cubic NbN (100) on a L10 NbIr (110) substrate by r2SCAN+rVV10 -> work of separation per unit area 3.44 J/m^2, shortest distance across the interface 2.09 Å, contact potential difference Φ(NbN) − Φ(NbIr) -1.51 eV
tetragonal Sn (110) on a rhombohedral HgIn (011̄2) substrate by r2SCAN+rVV10 -> work of separation per unit area 0.968 J/m^2, shortest distance across the interface 2.90 Å, contact potential difference Φ(Sn) − Φ(HgIn) 0.439 eV
α-Ta (100) on a cubic CoSi (100) substrate by r2SCAN+rVV10 -> work of separation per unit area 4.16 J/m^2, shortest distance across the interface 2.27 Å, contact potential difference Φ(Ta) − Φ(CoSi) -0.57 eV
hexagonal Zr₅Si₃ (101̄0) on a cubic CdTe (110) substrate by r2SCAN+rVV10 (remark: this method failed a lab check: work of separation) -> work of separation per unit area 1.88 J/m^2